DFT results

| Formula | Symmetry | Case | Functional | Remark | Result |
|---|---|---|---|---|---|
| AgCuF3 | C2/c | - | r2SCAN+U | - | field gradient Vzz (Ag) -3.73 ×10²¹ V/m²; field gradient's asymmetry (Ag) 0.66; field gradient Vzz (Cu) -22.3 ×10²¹ V/m²; field gradient's asymmetry (Cu) 0.58; quadrupole coupling size (Cu) 119 MHz; highest NQR line (Cu) 62.5 MHz |
| YPt2Si | Cmcm | - | r2SCAN | - | reflectance (450 nm) 47 %; reflectance (550 nm) 48 %; reflectance (633 nm) 45 %; reflectance (650 nm) 45 % |
| Mg4As3 | I-43d | Ag atom occupying a Mg lattice site (Ag_Mg), 1/16 substitution | PBEsol+SOC | - | substitution energy 0.7 eV |
| Ir2PdNi | R-3m | (11-20) surface, 4.0 Å film | SOGGA | doubtful: it includes the strain energy of another functional's geometry | surface energy 3.0 J/m² |